First-principles data

With DFT (r2SCAN), we obtain for defect pyrochlore TlNbO3 a magnetic moment per formula unit of 0.00 μB.
With HLE16, we obtain for Na2BaMnP2O8 (P-3m1) (remark: other calculations of this phase find no net moment) a magnetic moment per formula unit of 5.00 μB.